HSE06 gives HfZr3O8 (P1) a lattice thermal conductivity in its best direction at 300 K by the Boltzmann equation in HSE06 of 8.85 W/(m K).
r²SCAN+rVV10 and r²SCAN predicts that Sr2BiGaS5 (Cmc21) (remark: signs depend on the cell's orientation) has a piezoelectric stress coefficient (e15) of 0.33 C/m², a piezoelectric stress coefficient (e24) of 0.05 C/m², a piezoelectric stress coefficient (e31) of 0.07 C/m², a piezoelectric stress coefficient (e32) of 0.33 C/m² and a piezoelectric stress coefficient (e33) of -0.16 C/m².
r²SCAN+rVV10 predicts that Tl2SnS3 (C2/m) has a bulk modulus of 28 GPa.
r²SCAN gives YPd5Sb (P4/mmm) a formation energy of -0.71 eV/atom.
r²SCAN+rVV10 predicts that RhAuBi6 (R-3) has a plasma frequency of 4.35 eV, a rms Fermi velocity of 6.48 ×10⁵ m/s, a resistivity times mean free path of 18.0 ×10⁻¹⁶ Ω m², a lowest plasma frequency of 3.61 eV, a highest plasma frequency of 4.68 eV and a resistivity times mean free path along best axis of 15.6 ×10⁻¹⁶ Ω m².
HSE06 gives AgMnInTe3 (Cm) a calculated band gap of 1.35 eV.
r²SCAN gives (NH4)6Sb4(SO4)3F12 (P3) a formation energy of -1.31 eV/atom.
r²SCAN+rVV10 predicts that ScSbSe3 (P2_1/m) (remark: without LO-TO splitting) has a highest zone-center phonon frequency of 268 cm-1.
r²SCAN+rVV10 gives spinel ZnCr2O4 (110) on a cubic GaAs (110) substrate, fit 2 a work of separation of 1.47 J/m², a shortest distance across of 1.89 Å and an interface dipole of 0.246 eV.
r²SCAN with the coupling to phonons gives Zr3ON3 (I-43m) (spin-orbit: if heavy) a Sommerfeld coefficient γ in r2SCAN, with any correction for spin-orbit coupling of 4.70 mJ/(mol K²).
r²SCAN+SOC predicts that Mg incorporated on the Pd sublattice (MgPd) in MoSi2-type Ti2Pd (on 1 of 9 sublattice sites) (remark: doubtful) has a substitution energy of 1.94 eV.
PBEsol predicts that CuSb (P6_3/mmc) has a bulk modulus of 98 GPa.
HSE06 gives CaMnO2 (P4/mmm) a sizes of the largest moments within atomic spheres (Mn) of 4.34 μB.
r²SCAN gives Au8In2Sb (C2/m) a states at Fermi level with spin-orbit coupling of 0.29 per eV per atom.
r²SCAN gives LaAl(BO3)2 (R-3) a hole mass (in the ab plane) of 3.0 m_e and a hole mass (along c) of 8.8 m_e.
r²SCAN gives BaLa4Ti4O15 (P3c1) an elastic constant (C11) of 293 GPa, an elastic constant (C12) of 117 GPa, an elastic constant (C13) of 88.3 GPa, an elastic constant (C33) of 215 GPa, an elastic constant (C44) of 66.9 GPa and an elastic constant (C14) of -20.7 GPa.
LDA gives Fe3Ga (Immm) (-1% [010] uniaxial strain) a net magnetic moment of 1.21 μB/atom.
r²SCAN+U gives BaMnP2O7(001) surface (P2_1/c) (O termination above Ba) a moment within spheres of topmost atoms (Mn) of 4.02 μB.
r²SCAN with spin–orbit coupling predicts that hole carriers in dysprosium aluminate perovskite has a highest power factor over relaxation time (300 K) of 17 ×10¹⁰ W/(m K² s), a highest power factor over relaxation time (600 K) of 28 ×10¹⁰ W/(m K² s) and a highest power factor over relaxation time (900 K) of 30 ×10¹⁰ W/(m K² s).
r²SCAN predicts that LaNiSb2 (I4/mmm) has a formation energy of -0.84 eV/atom.
r²SCAN+rVV10 and HSE06 gives NiNF (P-3m1) an electronic permittivity of 4.51, an ionic permittivity of 2.32, a refractive index of 2.12, a birefringence of 0.386, a reflectance below the gap of 0.129 and an electronic polarisability of 3.77 Å³ per formula unit.
r²SCAN predicts that CdInSnS4 (Imma) has a volume of 23.9 Å³/atom.
r²SCAN gives ordered MgSe0.75S0.25 (Pm-3m) a bulk modulus of 69 GPa.
r²SCAN gives KTlCu2F6 (Fm-3m) a nearest neighbours (Cu–F) of 2.03 Å, a nearest neighbours (K–F) of 2.86 Å and a nearest neighbours (Tl–F) of 2.86 Å.
r²SCAN with spin–orbit coupling gives free carriers (electrons) in brannerite-type magnesium metavanadate (C2/m) a Seebeck coefficient at 300 K (doping 1e+18 per cm³) of -777 μV/K, a Seebeck coefficient at 300 K (doping 1e+19 per cm³) of -579 μV/K, a Seebeck coefficient at 300 K (doping 1e+20 per cm³) of -381 μV/K and a Seebeck coefficient at 300 K (doping 1e+21 per cm³) of -189 μV/K.
r²SCAN+U predicts that Cr(OH)F (P2_12_12_1) has an electrons per atom (filled shells, Cr 3d) of 4.4, a band centre from the valence band top (filled shells, Cr 3d) of -1.73 eV, an electrons per atom (filled shells, O 2p) of 5.1, a band centre from the valence band top (filled shells, O 2p) of -6.03 eV, an electrons per atom (filled shells, H 1s) of 0.3 and a band centre from the valence band top (filled shells, H 1s) of -8.60 eV.
r²SCAN+DMFT at 600 K with a fixed double counting, paramagnetic, with an assumed rate for phonons gives DyTiFe5Co6 (Imm2) a resistivity at 600 K by DMFT of 91 μΩ cm.
rVV10 gives Sn2Ge2Se3Te (Pm) a volume of 28.5 Å³/atom.
r²SCAN+rVV10 gives Eu3Al2As4 (C2/c) a plasma frequency of 0.24 eV, a rms Fermi velocity of 1.46 ×10⁵ m/s, a lowest plasma frequency of 0.18 eV, a highest plasma frequency of 0.28 eV and a spin polarisation of current of 100 %.
r²SCAN+rVV10 gives La3AsN (C2/m) a log moment slope with log volume of 0.43 and a hydrostatic bulk modulus of 51.2 GPa.
PET-MAD-S 1.6 (machine-learned potential) predicts that a neutral missing Hg atom (VHg) in HgO (mercuric oxide) (C2/c) (36-atom host supercell, Hg-rich regime) (remark: doubtful: it includes the strain energy of another functional's geometry) has a formation energy of 2.52 eV.
r²SCAN predicts that ScCoPdZn (F-43m) has a largest spin moment within a sphere of 1.44 μB.